DFT results

CdSe in R3m, -1% uniaxial strain along [1-100] by r²SCAN => lowest optical phonon at the zone centre (negative if imaginary) 24.00 cm⁻¹
ZnTiN2 in I-42d by PET-OMat-S (machine-learned potential) => lowest optical phonon at the zone centre (negative if imaginary) 149.1 cm⁻¹
Hf3C in Immm, on the lattice of Ti3C by GGA-PBEsol => lowest optical phonon at the zone centre (negative if imaginary) 115.2 cm⁻¹
ZrV2N in P4/nmm by GGA-PBEsol => lowest optical phonon at the zone centre (negative if imaginary) 98.72 cm⁻¹, resistivity from phonons at 300 K (in the basal plane) 40.49 μΩ cm, resistivity from phonons at 300 K (along c) 83.06 μΩ cm, electron-phonon coupling constant λ 0.624, electrons' mean free path at 300 K 2.757 nm
V2NbNi in P4/mmm by r²SCAN => lowest optical phonon at the zone centre (negative if imaginary) 124.8 cm⁻¹
NaLi2As in Fm-3m by PET-OMat-S (machine-learned potential) => lowest optical phonon at the zone centre (negative if imaginary) 145.8 cm⁻¹
Mg3BN3 in P4/mmm by r²SCAN => lowest optical phonon at the zone centre (negative if imaginary) 152.3 cm⁻¹, mean lattice thermal conductivity at 300 K 17.38 W/(m K), lattice thermal conductivity across the c axis at 300 K 19.45 W/(m K), lattice thermal conductivity along the c axis at 300 K 13.22 W/(m K), mean lattice thermal conductivity at 300 K with a single isotope of each element 17.91 W/(m K)
TiTaCoAl5 in P4/mmm by PET-OMat-S (machine-learned potential) (remark: not the ground state) => lowest optical phonon at the zone centre (negative if imaginary) 45.56 cm⁻¹
Cd2Si2AsP3 in C2, on the lattice of Cd2Ge2AsP3 by r²SCAN => lowest optical phonon at the zone centre (negative if imaginary) 67.02 cm⁻¹
Nb7Au in P4/mmm by PET-OMAD-S (machine-learned potential) => lowest optical phonon at the zone centre (negative if imaginary) 97.71 cm⁻¹
In3Al2Sb2As3 in R3m by r²SCAN => lowest optical phonon at the zone centre (negative if imaginary) 30.65 cm⁻¹
K2LiScI2Br4 in I4/m, +1.5% biaxial strain in the (110) plane by r²SCAN => lowest optical phonon at the zone centre (negative if imaginary) 10.39 cm⁻¹, mean electronic relative permittivity 3.421, long-wavelength refractive index (mean over directions) 1.849
cubic ReO3, at 3 GPa by SOGGA => lowest optical phonon at the zone centre (negative if imaginary) 365.5 cm⁻¹
LiNbO3-type ZnTiO3 in R3c, +3% biaxial strain in the (0001) plane, other dimensions held by GGA-PBEsol => lowest optical phonon at the zone centre (negative if imaginary) 105.6 cm⁻¹, mean electronic relative permittivity 6.072, long-wavelength refractive index (mean over directions) 2.464, birefringence (extraordinary less ordinary index) -0.232
InGa2AsSb2 in Cm by PET-MAD-S 1.6 (machine-learned potential) => lowest optical phonon at the zone centre (negative if imaginary) 52.15 cm⁻¹, mean lattice thermal conductivity at 300 K 12.65 W/(m K), mean lattice thermal conductivity at 300 K with a single isotope of each element 12.77 W/(m K)
tellurobismuthite (Bi2Te3), -1.5% uniaxial strain along [11-20] by HSE06+D3(BJ) => lowest optical phonon at the zone centre (negative if imaginary) 44.08 cm⁻¹